Compound & Space group & Method & Average interband dielectric loss factor ε″ over the 800–2500 nm band \\
\hline
ScPd₉Bi₂ & P4/mmm & DFT-r2SCAN & 42 \\
Mg₂RuZn₃ & R3̄m & DFT-r2SCAN & 26 \\
Ir2ZnGe & P4/mmm & DFT-r2SCAN & 26 \\
RhPdCu & P4/nmm & DFT-r2SCAN & 79 \\
ScIrGe & P4/nmm & DFT-r2SCAN & 27 \\
Ta2MoPd & P4/mmm & DFT-r2SCAN & 33 \\
TaAlGe & Fdd2 & DFT-r2SCAN & 16 \\
Sc₄Ni₂Pd & R3̄m & DFT-r2SCAN & 34 \\